First-principles data

HgNpSnBr6 [P312] by r2SCAN+rVV10 → field gradient's asymmetry (Sn) 0.00, field gradient Vzz (Br) -12.5 ×10²¹ V/m², field gradient's asymmetry (Br) 0.62, quadrupole coupling size (Br) 93.0 MHz, highest NQR line (Br) 49.4 MHz
C2H12Br4HgN6 [C2/c] by r2SCAN+rVV10 → field gradient's asymmetry (C) 0.06
Cu3TiTe4 [P-43m] by r2SCAN+rVV10 → field gradient's asymmetry (Te) 0.00
Ba6 Pt1 S1 [R-3] by DFT (r2SCAN) → field gradient's asymmetry (Ba) 0.17, field gradient's asymmetry (S) 0.00
Cs1 F12 K4 Pd3 [Im-3] by DFT (r2SCAN) → field gradient's asymmetry (F) 0.05
B3 Ca4 Mg1 N6 [Im-3m] by DFT (r2SCAN) → field gradient's asymmetry (B) 0.00, quadrupole coupling size (B) 3.38 MHz, highest NQR line (B) 1.69 MHz, field gradient Vzz (N) -0.53 ×10²¹ V/m², field gradient's asymmetry (N) 0.00, quadrupole coupling size (N) 0.262 MHz